Calculated properties

At the r²SCAN level, Ag1 Ca1 Cl4 Cu1 (C2/m) shows a cell volume V (28 atoms) of 668.6 Å³. According to r2SCAN+rVV10, KTe4 (R-3) has a volume of the conventional unit cell (hexagonal axes, 30 atoms) of 1186 Å³ and a volume per atom of 39.53 Å³. At the rVV10 level, Cd1 Cu2 O4 Sn1 (P4mm) shows a unit cell volume (8 atoms) of 116.4 Å³. According to r2SCAN+rVV10, C4 Ga4 Si1 (P63mc) has a unit cell volume (Z = 2) of 213.1 Å³ and a volume per atom of 11.84 Å³.